Simulation summary

FeNiAs [Pm, monoclinic]; r2SCAN meta-GGA; Ni–As nearest-neighbor distance: 2.28 Å; Fe–As nearest-neighbor distance: 2.46 Å
BiGaO3 [R3c]; r2SCAN meta-GGA; Ga–O nearest-neighbor distance: 1.93 Å; Bi–O nearest-neighbor distance: 2.27 Å
YScInGa [F-43m, cubic]; r2SCAN meta-GGA; Sc–In nearest-neighbor distance: 3.09 Å; Y–Ga nearest-neighbor distance: 3.09 Å; Y–In nearest-neighbor distance: 3.09 Å
BiInSnBr<sub>6</sub> [P-31c, trigonal]; r²SCAN+rVV10; Bi–Br nearest-neighbor distance: 2.87 Å; Sn–Br nearest-neighbor distance: 2.98 Å; In–Br nearest-neighbor distance: 3.21 Å